La2YHfN4 (P2/m) was studied in DFT-r2SCAN (remark: metallic, and in good metals electrons carry most of the heat), where its bulk over shear modulus equals 1.60, its longitudinal sound speed equals 6.20 km/s, its transverse sound speed equals 3.62 km/s, its mean sound speed equals 4.02 km/s, its Debye temperature equals 481 K and its minimum lattice thermal conductivity equals 1.2 W/(m K).